First-principles data

compound, symmetry, method, conventional cell volume [Å³], number of formula units Z
barium calcium zirconium oxide (BaCaZr₂O₆), #38, PBEsol, 286.5, 2